First-principles data

Task: estimate the r²SCAN result for hexagonal ZrNb$_2$AlC$_2$ in No. 194.
Answer: unit cell volume (Z = 2) 169.1 Å³

Q: What does Stillinger-Weber (force field) give for HgZnTe2 in R3m?
A: The conventional cell volume (hexagonal axes, 12 atoms) is 370.6 Å³.

Q: What does PET-OMAD-S (machine-learned potential) give for hexagonal SiPb in No. 186?
A: The unit cell volume (Z = 2) is 118.1 Å³.

Q: What does r²SCAN give for cubic Sr$_2$RuH$_6$ in No. 225?
A: The unit cell volume (Z = 4) is 437.4 Å³.

Task: estimate the HSE06 result for Sc2Te3 in Fddd.
Answer: unit cell volume 2412 Å³ and number of atoms in the cell 80

Task: estimate the PBEsol result for TiMoPt4 in F-43m.
Answer: cell volume 382.9 Å³ and number of atoms in the cell 24

Q: What does PBEsol give for monoclinic SiHfCN in No. 8?
A: The unit cell volume (16 atoms) is 174.0 Å³.

Task: estimate the r²SCAN result for tetragonal Cu$_2$CdSiS$_4$ in No. 121.
Answer: volume of the unit cell 305.3 Å³ and number of atoms in the cell 16

Q: What does LDA give for monoclinic In$_3$GaN$_2$SbAs in No. 8?
A: The conventional cell volume (Z = 2) is 327.2 Å³ and the volume per atom is 20.45 Å³.

Task: estimate the r²SCAN+rVV10 result for tetragonal RbCuBr$_3$ in No. 140.
Answer: cell volume 558.6 Å³ and number of formula units Z 4

Q: What does r²SCAN give for trigonal ReGaSi in No. 153?
A: The unit cell volume (Z = 3) is 122.1 Å³.

Task: estimate the PBEsol result for orthorhombic iron metagermanate in No. 63.
Answer: conventional cell volume (Z = 4) 188.6 Å³

Task: estimate the r²SCAN result for hexagonal LiMg$_2$Zn$_3$ in No. 194.
Answer: volume of the conventional unit cell (12 atoms) 194.8 Å³

Q: What does PBEsol give for tetragonal CdBi$_2$ in No. 98?
A: The unit cell volume (12 atoms) is 397.8 Å³.

Q: What does PBEsol give for AlB2-type tantalum diboride?
A: The unit cell volume (Z = 1) is 27.08 Å³.

Task: estimate the PBE+U result for CsZnCrF6 in Imma.
Answer: unit-cell volume (36 atoms) 590.0 Å³

Q: What does r²SCAN give for triclinic Er$_6$MnAl$_5$O$_{18}$ in No. 2?
A: The unit cell volume is 610.8 Å³ and the number of formula units Z is 2.

Task: estimate the PBEsol result for NbTa3Co7Cu in P3m1.
Answer: cell volume V (Z = 1) 147.9 Å³ and volume per atom 12.33 Å³

Task: estimate the LDA result for tetragonal Pb$_2$ZrO$_4$ in No. 139.
Answer: conventional cell volume 209.5 Å³ and number of atoms in the cell 14

Q: What does SevenNet-0+D3(BJ) (machine-learned potential) give for monoclinic Hf$_2$SnS$_4$Se$_2$ in No. 8?
A: The cell volume is 404.0 Å³ and the number of atoms in the cell is 18.

Task: estimate the r²SCAN result for monoclinic Sn$_2$Ta$_2$O$_7$ in No. 4.
Answer: cell volume V 306.9 Å³ and number of atoms in the cell 22

Task: estimate the HSE06 result for trigonal PdAuNiSn in No. 156.
Answer: conventional cell volume (4 atoms) 72.52 Å³ and volume per atom 18.13 Å³

Q: What does PBEsol give for monoclinic Li$_2$InAlSe$_2$S$_2$ in No. 5?
A: The unit cell volume is 360.5 Å³ and the number of formula units Z is 2.

Q: What does PET-MAD-S 1.6 (machine-learned potential) give for rhombohedral silver hydrogen fluoride in No. 166?
A: The unit cell volume (hexagonal axes) is 166.2 Å³, the number of atoms in the cell is 12 and the volume per atom is 13.85 Å³.

Task: estimate the MACE-MPA-0 (machine-learned potential) result for cubic CdZn$_3$Se$_4$ in No. 215.
Answer: conventional cell volume 202.1 Å³ and number of atoms in the cell 8

Q: What does SG4 give for tetragonal Hf$_2$OsIn in No. 123?
A: The unit cell volume is 76.74 Å³, the number of atoms in the cell is 4 and the volume per atom is 19.18 Å³.

Task: estimate the r²SCAN+rVV10 result for BaBi4O6Br2 in I4/mmm.
Answer: unit cell volume 508.3 Å³ and number of atoms in the cell 26

Task: estimate the r²SCAN result for hexagonal LiRe$_2$Rh$_3$ in No. 187.
Answer: volume of the conventional unit cell (Z = 1) 83.76 Å³

Task: estimate the GFN1-xTB (tight binding) result for Sn3Si3Ge10 in Imm2.
Answer: cell volume V 807.7 Å³, number of atoms in the cell 32 and volume per atom 25.24 Å³

Task: estimate the PBE result for trigonal AgCuAl in No. 156.
Answer: unit cell volume 45.71 Å³ and number of atoms in the cell 3

Task: estimate the r²SCAN result for NaLi3(NO3)4 in R32.
Answer: volume of the unit cell (hexagonal axes) 618.0 Å³ and number of formula units Z 3

Q: What does HSE06 give for orthorhombic CaHfO3 in Pnma?
A: The unit-cell volume (Z = 4) is 254.4 Å³.